Computed values

Task: estimate the DD-RSH-CAM result for an As vacancy (V(As)) in As6Ca5Ga2 in Pbam, #55 (site 4h at 0.02 0.41 0.5).
Answer: donor level (1+/0) above Ev 0.48 eV, donor level (1+/0) below Ec 0.28 eV, acceptor level (0/1-) above Ev 0.52 eV and acceptor level (0/1-) below Ec 0.24 eV

Q: What does r2SCAN with HSE06 band edges give for a Mg vacancy (V(Mg)) in Mg2SSe2Zn in Cmc21, #36?
A: The double acceptor level (1-/2-) above Ev is 1.94 eV and the double acceptor level (1-/2-) below Ec is 1.60 eV.

Q: What does DD-RSH-CAM give for Pb at the Bi position (Pb(Bi)) in Bi6O12Se in R-3, #148?
A: The transition level (1+/1-) above Ev is 1.40 eV and the transition level (1+/1-) below Ec is 2.21 eV.

Task: estimate the DD-RSH-CAM result for Nb at the Ti position (Nb(Ti)) in orthorhombic O5TiY2.
Answer: donor level (1+/0) above Ev 4.88 eV, donor level (1+/0) below Ec 2.03 eV, acceptor level (0/1-) above Ev 6.24 eV and acceptor level (0/1-) below Ec 0.67 eV

Q: What does HSE06 give for Pr at the Ca position (Pr(Ca)) in Ca2O10Si2SnTi in P-1, #2 (remark: further charges may be stable; 4f levels left out)?
A: The donor level (1+/0) above Ev is 4.02 eV and the donor level (1+/0) below Ec is 1.03 eV.

Q: What does HSE06 give for a native F interstitial (F(i)) in Au2F8Zn in P21/c, #14?
A: The donor level (1+/0) above Ev is 1.04 eV, the donor level (1+/0) below Ec is 2.88 eV, the acceptor level (0/1-) above Ev is 2.03 eV and the acceptor level (0/1-) below Ec is 1.89 eV.

Task: estimate the DD-RSH-CAM result for O on the N site (O(N)) in N2O3Zr3 in Cm, #8 (site 2a at 0.56 0 0.36) (remark: further charges may be stable).
Answer: donor level (1+/0) above Ev 4.46 eV and donor level (1+/0) below Ec 0.13 eV

Task: estimate the r²SCAN result for Nb at the Al position (Nb(Al)) in a-O-La-Al (20 at.% La and 20 at.% Al, balance O) (mean over sites) (remark: the same calculation in HSE06 failed its lab check; a learned potential made the glass).
Answer: double donor level (2+/1+) above Ev 2.76 eV, donor level (1+/0) above Ev 3.33 eV and acceptor level (0/1-) above Ev 3.89 eV